Simulation summary

AlN (Fm-3m)
functional: MACE-MPA-0 (machine-learned potential)
volume of the conventional unit cell (Z = 4): 66.25 Å³